First-principles data

Within r2SCAN, Y4N3 (space group R-3m) is found to have a unit cell volume (hexagonal axes) of 364.4 Å³ and a number of formula units Z of 3.